Simulation summary

Compound; Space group; System; Functional; Remark; Result; lab value
ordered CeBr2.5Cl0.5; Pm; -; r²SCAN+U shifted to the HSE06 gap; -; "refractive index at long wavelengths 1.89; electronic permittivity 3.58; refractive index at 589 nm 1.93; birefringence at long wavelengths 0.059; birefringence at 589 nm 0.063; Abbe number 39"; -
TiWB4; Immm; -; DFT-r2SCAN; -; "states at the Fermi level per eV per atom of its element (Ti 3d) 0.55; states at the Fermi level per eV per atom of its element (W 5d) 0.80; states at the Fermi level per eV per atom of its element (B 2p) 0.099"; -
Ti2MoGa3; Cmmm; -; DFT-r2SCAN; -; net magnetic moment 0.00 μB per atom; -
Fe2AlB2 MAB phase; -; -; DFT-r2SCAN; -; "rms displacement at 298 K (Fe, a) 0.054 Å; rms displacement at 298 K (Fe, b) 0.053 Å; rms displacement at 298 K (Fe, c) 0.052 Å; rms displacement at 298 K (Al, a) 0.068 Å; rms displacement at 298 K (Al, b) 0.054 Å; rms displacement at 298 K (Al, c) 0.068 Å"; -
FeAsO; P21/c; -; DFT-r2SCAN; -; "plasma frequency 1.66 eV; rms Fermi velocity 2.68 ×10⁵ m/s; resistivity times mean free path 49.7 ×10⁻¹⁶ Ω m²; lowest plasma frequency 1.06 eV; highest plasma frequency 1.92 eV; resistivity times mean free path along best axis 38.4 ×10⁻¹⁶ Ω m²"; -
alpha-quartz SiO2; P3221; -; derived from the RPA on the volume (on r²SCAN's orbitals); -; density by the RPA 2.632 g/cm³; density 2.65 g/cm³ (β-quartz (low-temperature, trigonal), 298 K)
monoclinic ZrO2; P21/c; P-for-O substitution (PO), site 4e at 0.43 0.17 0.66; r²SCAN with HSE06 band edges; further charges may be stable; "zero phonon line (hole capture at charge -1) 3.17 eV; relaxation energy (hole capture at charge -1) 0.91 eV; mean phonon energy (hole capture at charge -1) 57 meV; lower bound on the Huang Rhys factor (hole capture at charge -1) 16.0; classical barrier to nonradiative capture (hole capture at charge -1) 1.40 eV; emission peak if radiative (hole capture at charge -1) 2.26 eV"; -
K2ZnS2; Ibam; -; r²SCAN+rVV10; -; "energy above hull 0.0 meV/atom; cohesive energy 3.21 eV/atom; density 2.69 g/cm³"; -
Ca2InGe; Amm2; -; DFT-r2SCAN; -; "electrons per atom (filled shells, Ge 4p) 3.7; band centre from the Fermi level (filled shells, Ge 4p) -1.74 eV"; -
Pm-3m SmRh(110) on P63mc GaN(10-10); -; -; r²SCAN+rVV10; this method failed a lab check: work of separation; work of separation 2.17 J/m²; -
BaSrTi2N4; P4mm; -; HSE06+SOC; -; undoped conductivity over relaxation time (a, 900 K) 0.00028 ×10¹⁸ per Ω m s; -
HfMnNi6; P4/mmm; -; DFT-r2SCAN; -; "sizes of spin moments (with spin-orbit coupling, Mn) 3.70 μB; net spin moment (with spin-orbit coupling) 5.75 μB per formula unit"; -